Computed values

* Y2GeO5 (yttrium oxyorthogermanate) (C2/c): r2SCAN meta-GGA vibrational entropy at 50 K 10.4 J/(mol K), vibrational entropy at 100 K 40.8 J/(mol K), vibrational entropy at 200 K 106.4 J/(mol K), vibrational entropy at 298 K 161.6 J/(mol K), vibrational entropy at 600 K 280.8 J/(mol K), vibrational entropy at 1000 K 377.6 J/(mol K)
* BaCa2RhO5 (Immm): r2SCAN meta-GGA vibrational entropy at 50 K 12.6 J/(mol K), vibrational entropy at 100 K 50.4 J/(mol K), vibrational entropy at 200 K 134.1 J/(mol K), vibrational entropy at 298 K 202.5 J/(mol K), vibrational entropy at 600 K 342.9 J/(mol K), vibrational entropy at 1000 K 453.6 J/(mol K)
* FeBaSi4O10 (P21212): r2SCAN+U vibrational entropy at 50 K 29 J/(mol K), vibrational entropy at 100 K 85 J/(mol K), vibrational entropy at 200 K 195 J/(mol K), vibrational entropy at 298 K 288 J/(mol K), vibrational entropy at 600 K 502 J/(mol K), vibrational entropy at 1000 K 686 J/(mol K)
* Fe4EuP12 (Im-3): r2SCAN meta-GGA vibrational entropy at 50 K 10 J/(mol K), vibrational entropy at 100 K 56 J/(mol K), vibrational entropy at 200 K 201 J/(mol K), vibrational entropy at 298 K 328 J/(mol K), vibrational entropy at 600 K 597 J/(mol K), vibrational entropy at 1000 K 808 J/(mol K)